Calculated properties

compound  space group  method  volume of the unit cell (16 atoms) [Å³]
CdHgS2  I-42d  DFT-HSE06  413.0